C12H10AgN3O5 in C2, #5 by r2SCAN+rVV10 -> V$_{zz}$(Ag) -17.6 ×10²¹ V/m², Ag-site field-gradient asymmetry parameter 0.72
YRh$_4$Ge$_2$ in Pnma, no. 62 by DFT (r2SCAN) -> V$_{zz}$(Y) 2.47 ×10²¹ V/m², Y-site field-gradient asymmetry parameter 0.50
SrRhPb in C2/m, no. 12 by DFT (r2SCAN) -> V$_{zz}$(Pb) 42.1 ×10²¹ V/m², Pb-site field-gradient asymmetry parameter 0.62
Na$_2$MgPuS$_4$ in P2/m, no. 10 by DFT (r2SCAN) -> V$_{zz}$(Mg) 0.20 ×10²¹ V/m², Mg-site field-gradient asymmetry parameter 0.50, magnitude of the Mg quadrupole coupling constant 0.984 MHz, maximum magnesium nuclear quadrupole resonance (NQR) frequency 0.283 MHz
C$_{21}$H$_{16}$FN in P$\bar{1}$, no. 2 by r2SCAN+rVV10 -> V$_{zz}$(N) -7.36 ×10²¹ V/m², N-site field-gradient asymmetry parameter 0.08, magnitude of the N quadrupole coupling constant 3.64 MHz, maximum nitrogen nuclear quadrupole resonance (NQR) frequency 2.80 MHz, V$_{zz}$(F) 27.1 ×10²¹ V/m², F-site field-gradient asymmetry parameter 0.16
RbZnBe$_3$F$_9$ in P$\bar{6}$c2, no. 188 by DFT (r2SCAN) -> V$_{zz}$(Rb) 5.20 ×10²¹ V/m², Rb-site field-gradient asymmetry parameter 0.00, magnitude of the Rb quadrupole coupling constant 16.8 MHz, maximum rubidium nuclear quadrupole resonance (NQR) frequency 8.39 MHz, V$_{zz}$(Zn) -0.34 ×10²¹ V/m², Zn-site field-gradient asymmetry parameter 0.00
NiSn$_3$F$_9$ in Cc, no. 9 by r2SCAN+U -> V$_{zz}$(Ni) 0.59 ×10²¹ V/m², Ni-site field-gradient asymmetry parameter 0.51, magnitude of the Ni quadrupole coupling constant 2.33 MHz, maximum nickel nuclear quadrupole resonance (NQR) frequency 1.21 MHz
FrRb$_2$As in Cmcm, no. 63 by r2SCAN+rVV10 -> V$_{zz}$(As) -6.62 ×10²¹ V/m², As-site field-gradient asymmetry parameter 0.94, magnitude of the As quadrupole coupling constant 49.8 MHz, maximum arsenic nuclear quadrupole resonance (NQR) frequency 28.3 MHz
Cs$_2$SrCl$_4$ in Pbam, no. 55 by r2SCAN+rVV10 -> V$_{zz}$(Cs) -7.17 ×10²¹ V/m², Cs-site field-gradient asymmetry parameter 0.33, magnitude of the Cs quadrupole coupling constant 0.595 MHz, maximum cesium nuclear quadrupole resonance (NQR) frequency 0.126 MHz, V$_{zz}$(Sr) 4.81 ×10²¹ V/m², Sr-site field-gradient asymmetry parameter 0.70
Sc$_6$NiRh in I4/mmm, no. 139 by DFT (r2SCAN) -> V$_{zz}$(Ni) 1.06 ×10²¹ V/m², Ni-site field-gradient asymmetry parameter 0.00, magnitude of the Ni quadrupole coupling constant 4.15 MHz, maximum nickel nuclear quadrupole resonance (NQR) frequency 2.07 MHz, V$_{zz}$(Rh) -1.08 ×10²¹ V/m², Rh-site field-gradient asymmetry parameter 0.00
Y$_2$IrSi in P2$_1$/m, no. 11 by DFT (r2SCAN) -> V$_{zz}$(Si) 0.90 ×10²¹ V/m²
CrIr$_2$ in Pnma, no. 62 by DFT (r2SCAN) -> V$_{zz}$(Cr) 0.37 ×10²¹ V/m², magnitude of the Cr quadrupole coupling constant 1.33 MHz, maximum chromium nuclear quadrupole resonance (NQR) frequency 0.668 MHz
BaCaBiH in P4/nmm, no. 129 by r2SCAN+rVV10 -> V$_{zz}$(Ba) 7.11 ×10²¹ V/m², Ba-site field-gradient asymmetry parameter 0.00, magnitude of the Ba quadrupole coupling constant 40.6 MHz, maximum barium nuclear quadrupole resonance (NQR) frequency 20.3 MHz, V$_{zz}$(Ca) -0.33 ×10²¹ V/m², Ca-site field-gradient asymmetry parameter 0.00
Sc2GeO5 in C2/c by DFT (r2SCAN) -> V$_{zz}$(Ge) 2.69 ×10²¹ V/m², Ge-site field-gradient asymmetry parameter 0.87, magnitude of the Ge quadrupole coupling constant 12.7 MHz, maximum germanium nuclear quadrupole resonance (NQR) frequency 1.99 MHz
TlNpSnSe$_3$ in P2$_1$/m, no. 11 by r2SCAN+rVV10 -> V$_{zz}$(Tl) 11.5 ×10²¹ V/m², Tl-site field-gradient asymmetry parameter 0.65, V$_{zz}$(Sn) -9.61 ×10²¹ V/m², Sn-site field-gradient asymmetry parameter 0.65
Ti$_5$Mo in P$\bar{1}$, no. 2 by DFT (r2SCAN) -> V$_{zz}$(Mo) -6.88 ×10²¹ V/m², Mo-site field-gradient asymmetry parameter 0.11, magnitude of the Mo quadrupole coupling constant 3.66 MHz, maximum molybdenum nuclear quadrupole resonance (NQR) frequency 1.09 MHz
TaVMn$_2$Fe$_2$Ge$_2$ in P$\bar{4}$m2, no. 115 by DFT (r2SCAN) -> V$_{zz}$(Fe) 3.73 ×10²¹ V/m², Fe-site field-gradient asymmetry parameter 0.44
BaIn$_3$Sn$_2$ in C2/m, no. 12 by DFT (r2SCAN) -> V$_{zz}$(Ba) -1.87 ×10²¹ V/m², Ba-site field-gradient asymmetry parameter 0.58, magnitude of the Ba quadrupole coupling constant 10.7 MHz, maximum barium nuclear quadrupole resonance (NQR) frequency 5.63 MHz
MgAg4Zn2 in I4/mmm by DFT (r2SCAN) -> V$_{zz}$(Zn) -1.23 ×10²¹ V/m², Zn-site field-gradient asymmetry parameter 0.00, magnitude of the Zn quadrupole coupling constant 3.63 MHz, maximum zinc nuclear quadrupole resonance (NQR) frequency 1.09 MHz
SrAu2Bi2 in I4/mmm by r2SCAN+rVV10 -> V$_{zz}$(Sr) 3.77 ×10²¹ V/m², Sr-site field-gradient asymmetry parameter 0.00, magnitude of the Sr quadrupole coupling constant 27.8 MHz, maximum strontium nuclear quadrupole resonance (NQR) frequency 4.63 MHz, V$_{zz}$(Bi) -38.8 ×10²¹ V/m², Bi-site field-gradient asymmetry parameter 0.00
Ba$_8$PdZn$_2$ in C2/m, no. 12 by DFT (r2SCAN) -> V$_{zz}$(Pd) -2.32 ×10²¹ V/m², Pd-site field-gradient asymmetry parameter 0.41, magnitude of the Pd quadrupole coupling constant 37.0 MHz, maximum palladium nuclear quadrupole resonance (NQR) frequency 10.8 MHz, V$_{zz}$(Zn) -1.20 ×10²¹ V/m², Zn-site field-gradient asymmetry parameter 0.52
Sr$_3$Ni$_2$O$_6$ in I4/mmm, no. 139 by r2SCAN+U -> V$_{zz}$(Ni) 0.39 ×10²¹ V/m², Ni-site field-gradient asymmetry parameter 0.00, magnitude of the Ni quadrupole coupling constant 1.54 MHz, maximum nickel nuclear quadrupole resonance (NQR) frequency 0.771 MHz
ordered Sr$_3$Sb$_{0.5}$P$_{1.5}$ in P2$_1$/m, no. 11 by r2SCAN+rVV10 -> V$_{zz}$(Sb) -4.43 ×10²¹ V/m², Sb-site field-gradient asymmetry parameter 0.81, magnitude of the Sb quadrupole coupling constant 58.1 MHz, maximum antimony nuclear quadrupole resonance (NQR) frequency 15.9 MHz
Cs$_2$RbBi$_2$ in C2/c, no. 15 by r2SCAN+rVV10 -> V$_{zz}$(Cs) 3.90 ×10²¹ V/m², Cs-site field-gradient asymmetry parameter 0.46, magnitude of the Cs quadrupole coupling constant 0.324 MHz, maximum cesium nuclear quadrupole resonance (NQR) frequency 0.068 MHz, V$_{zz}$(Rb) -1.70 ×10²¹ V/m², Rb-site field-gradient asymmetry parameter 0.46
Ge2VO6 in P21/c by r2SCAN+U -> V$_{zz}$(V) 8.94 ×10²¹ V/m², V-site field-gradient asymmetry parameter 0.40, magnitude of the V quadrupole coupling constant 11.2 MHz, maximum vanadium nuclear quadrupole resonance (NQR) frequency 2.37 MHz
MgBi$_2$ in P4/nmm, no. 129 by r2SCAN+rVV10 -> V$_{zz}$(Mg) -1.91 ×10²¹ V/m², Mg-site field-gradient asymmetry parameter 0.00, magnitude of the Mg quadrupole coupling constant 9.21 MHz, maximum magnesium nuclear quadrupole resonance (NQR) frequency 2.76 MHz
SmSbO$_4$ in P2$_1$/c, no. 14 by DFT (r2SCAN) -> V$_{zz}$(Sb) 6.60 ×10²¹ V/m², Sb-site field-gradient asymmetry parameter 0.31, magnitude of the Sb quadrupole coupling constant 86.7 MHz, maximum antimony nuclear quadrupole resonance (NQR) frequency 25.5 MHz
RaLuSi$_4$N$_7$ in P6$_3$mc, no. 186 by DFT (r2SCAN) -> V$_{zz}$(Ra) -0.57 ×10²¹ V/m², Ra-site field-gradient asymmetry parameter 0.00, V$_{zz}$(Lu) -2.52 ×10²¹ V/m², Lu-site field-gradient asymmetry parameter 0.00, magnitude of the Lu quadrupole coupling constant 213 MHz, maximum lutetium nuclear quadrupole resonance (NQR) frequency 45.6 MHz
Zr3AlO in Cmcm by DFT (r2SCAN) -> V$_{zz}$(Al) 2.35 ×10²¹ V/m², Al-site field-gradient asymmetry parameter 0.66, magnitude of the Al quadrupole coupling constant 8.33 MHz, maximum aluminum nuclear quadrupole resonance (NQR) frequency 2.33 MHz, V$_{zz}$(O) 1.40 ×10²¹ V/m², O-site field-gradient asymmetry parameter 0.83
Ba$_3$TiAs$_3$ in Cmce, no. 64 by r2SCAN+rVV10 -> V$_{zz}$(Ti) -1.52 ×10²¹ V/m², Ti-site field-gradient asymmetry parameter 0.71, magnitude of the Ti quadrupole coupling constant 9.08 MHz, maximum titanium nuclear quadrupole resonance (NQR) frequency 1.84 MHz
Y$_8$RhGa$_2$ in C2/m, no. 12 by DFT (r2SCAN) -> V$_{zz}$(Rh) -2.38 ×10²¹ V/m², Rh-site field-gradient asymmetry parameter 0.68, V$_{zz}$(Ga) 3.77 ×10²¹ V/m², Ga-site field-gradient asymmetry parameter 0.13, magnitude of the Ga quadrupole coupling constant 15.6 MHz, maximum gallium nuclear quadrupole resonance (NQR) frequency 7.82 MHz
Sr$_2$LaPd in P4/nmm, no. 129 by DFT (r2SCAN) -> V$_{zz}$(La) 3.79 ×10²¹ V/m², La-site field-gradient asymmetry parameter 0.00, magnitude of the La quadrupole coupling constant 18.9 MHz, maximum lanthanum nuclear quadrupole resonance (NQR) frequency 4.04 MHz, V$_{zz}$(Pd) -4.39 ×10²¹ V/m², Pd-site field-gradient asymmetry parameter 0.00